First-principles data

compound  theory  volume of the conventional unit cell (4 atoms) [Å³]
B19 WIr  PBEsol  58.99